compound  space group  case  measured  theory  remark  result
BiLaRb2S4  P2/m  -  -  SG4  -  orientationally averaged electronic relative permittivity ε_r,∞ 5.901; static refractive index n(0) averaged over directions 2.429
Ba3SiO5  P-43m  -  -  r2SCAN+D4  -  orientationally averaged electronic relative permittivity ε_r,∞ 3.321; static refractive index n(0) averaged over directions 1.822; double refraction (n_e − n_o) 0.000
LuYNaF7  Amm2  -  -  AK13  -  orientationally averaged electronic relative permittivity ε_r,∞ 1.918; static refractive index n(0) averaged over directions 1.385
Cd2MgSbClI2  Pm  -  -  EV93  doubtful  orientationally averaged electronic relative permittivity ε_r,∞ 4.827; static refractive index n(0) averaged over directions 2.197
GaPTe2Se2  P1  -  -  DFT (PBEsol)  doubtful  orientationally averaged electronic relative permittivity ε_r,∞ 12.25; static refractive index n(0) averaged over directions 3.500
RbICl  P-1  -  -  N12  -  orientationally averaged electronic relative permittivity ε_r,∞ 3.072; static refractive index n(0) averaged over directions 1.753
As2InSe4Cl  C2/m  -  -  DFT (PBEsol)  doubtful  orientationally averaged electronic relative permittivity ε_r,∞ 14.72; static refractive index n(0) averaged over directions 3.836
NpNa5O6  C2/m  +2.25% biaxial strain in the (100) plane, other dimensions held  -  SOGGA11  -  orientationally averaged electronic relative permittivity ε_r,∞ 2.963; static refractive index n(0) averaged over directions 1.721
BiSr2SbO6  R-3  -  -  EV93  -  orientationally averaged electronic relative permittivity ε_r,∞ 4.708; static refractive index n(0) averaged over directions 2.170; double refraction (n_e − n_o) -0.089
Zn5HgS5Se  P3m1  -  -  DFT (PBEsol)  doubtful  orientationally averaged electronic relative permittivity ε_r,∞ 6.986; average κ_L at 300 K 3.564 W/(m·K); basal-plane (⊥ c) lattice thermal conductivity at T = 300 K 4.746 W/(m·K); κ_L,c(300 K) 1.200 W/(m·K); Tr(κ_L)/3 at 300 K with zero isotopic mass variance 3.708 W/(m·K); static refractive index n(0) averaged over directions 2.643
ordered LiCl0.5Br0.5  I-42d  -  -  r2SCAN+D3(BJ)-ATM  -  orientationally averaged electronic relative permittivity ε_r,∞ 2.562; static refractive index n(0) averaged over directions 1.601; double refraction (n_e − n_o) 0.001
MgO  P42/mnm  -  MgO (Fm-3m): electronic permittivity 3.01 (single crystal, two-oscillator Lorentz fit, IR reflectance dispersion analysis); MgO (periclase, Fm-3m): refractive index 1.737 (single crystal, at 589 nm, synthetic)  DFT-LDA  -  orientationally averaged electronic relative permittivity ε_r,∞ 2.907; static refractive index n(0) averaged over directions 1.705; double refraction (n_e − n_o) -0.017
K2NiF4-type SnBa2O4  -  +2% uniaxial strain along [110]  -  AM05  -  orientationally averaged electronic relative permittivity ε_r,∞ 4.271; static refractive index n(0) averaged over directions 2.067
B2PAs  P-4m2  at 12 GPa  -  SOGGA11  doubtful  orientationally averaged electronic relative permittivity ε_r,∞ 9.932; static refractive index n(0) averaged over directions 3.152
AgAuSrSnCl6  R3  -  -  DFT (PBEsol)  -  orientationally averaged electronic relative permittivity ε_r,∞ 4.111; static refractive index n(0) averaged over directions 2.027
La2STeH2  P-3m1  -  -  DFT (PBEsol)  -  orientationally averaged electronic relative permittivity ε_r,∞ 9.046; static refractive index n(0) averaged over directions 3.008; double refraction (n_e − n_o) -0.022